DFT results

| Formula | Space group | Theory | Result |
|---|---|---|---|
| infinite-layer LaNiO2 | - | r2SCAN | Neel temperature 242 K; mean field temperature 344 K; Curie Weiss temperature -336 K; magnon bandwidth 217 meV; fastest magnon speed 81 km/s; slowest magnon speed 60 km/s |
| Ag2ZnNiF6 | P-1 | r2SCAN+U | Neel temperature 3.2 K; mean field temperature 5.3 K; Curie Weiss temperature -11 K; magnon bandwidth 2.1 meV; fastest magnon speed 1.3 km/s; slowest magnon speed 0.45 km/s |
| PtAuF6 | P-1 | r2SCAN | Neel temperature 26 K; mean field temperature 40 K; Curie Weiss temperature 29 K; magnon bandwidth 34 meV; fastest magnon speed 6.9 km/s; slowest magnon speed 1.6 km/s |
| Ba2MnO4 | Pnma | r2SCAN+U | Neel temperature 6.7 K; mean field temperature 20 K; Curie Weiss temperature -19 K; magnon bandwidth 4.3 meV; fastest magnon speed 1.9 km/s; slowest magnon speed 0.24 km/s |
| Ti3Ni2Cu | Cmmm | r2SCAN | Neel temperature 122 K; mean field temperature 328 K; Curie Weiss temperature 312 K; magnon bandwidth 341 meV; fastest magnon speed 5.3 km/s |
| SrGdCuTe2Se | Cmcm | r2SCAN+rVV10 | Neel temperature 1.5 K; mean field temperature 3.1 K; Curie Weiss temperature -2.1 K; magnon bandwidth 0.26 meV; fastest magnon speed 0.16 km/s |
| KWCl6 | C2/c | r2SCAN+U+rVV10 | Neel temperature 3.6 K; mean field temperature 5.1 K; Curie Weiss temperature -3.4 K; magnon bandwidth 3.1 meV; fastest magnon speed 1.9 km/s; slowest magnon speed 0.66 km/s |
| CsIrF6 | R-3 | r2SCAN | Neel temperature 3.2 K; mean field temperature 4.4 K; Curie Weiss temperature -4.4 K; magnon bandwidth 1.2 meV; fastest magnon speed 0.54 km/s |
| Sc2InAl | P4/mmm | r2SCAN | Neel temperature 149 K; mean field temperature 226 K; Curie Weiss temperature 162 K; magnon bandwidth 556 meV |